Simulation summary

SrBiMn2O6 (space group Cm)
functional: r²SCAN+U
elastic constant C44: 95.7 GPa
elastic constant C55: 84.9 GPa
elastic constant C66: 89.3 GPa
elastic constant C15: -18.1 GPa
elastic constant C25: -5.6 GPa
elastic constant C35: -10.6 GPa

Mg2Pt2Zn3 (space group C2/m)
functional: DFT (r2SCAN)
elastic constant C44: 86.9 GPa
elastic constant C55: 54.1 GPa
elastic constant C66: 69.2 GPa
elastic constant C15: -10.7 GPa
elastic constant C25: -15.0 GPa
elastic constant C35: 25.9 GPa

Y6BiP4 (space group Cmcm)
functional: r²SCAN+rVV10
elastic constant C11: 152 GPa
elastic constant C12: 55.7 GPa
elastic constant C13: 41.5 GPa
elastic constant C22: 123 GPa
elastic constant C23: 53.8 GPa
elastic constant C33: 134 GPa

Ba2Cu2ThSe5 (space group C2/m)
functional: r²SCAN+rVV10
elastic constant C11: 69.5 GPa
elastic constant C12: 37.9 GPa
elastic constant C13: 37.7 GPa
elastic constant C22: 104 GPa
elastic constant C23: 21.3 GPa
elastic constant C33: 83.6 GPa